DFT results

| Crystal | Space group | System | expt. | Theory | γ [mJ/(mol K²)] |
|---|---|---|---|---|---|
| Cr3Si-type AlNb$_3$ | - | - | Sommerfeld coefficient = 31.808 mJ/(mol K²) (solid-state reacted powder, not annealed) | PBEsol+DMFT | 19.036 |
| RuZn7 | Fm-3m | - | - | PBEsol+DMFT | 9.832 |
| Co$_3$PtGe$_2$ | P4mm, no. 99 | - | - | PBEsol+DMFT | 42.228 |
| yttrium manganese arsenide (Y6MnAs2) | P-62m | (10-10) facet, film 20.2 angstroms in thickness | - | PBEsol+DMFT | 32.598 |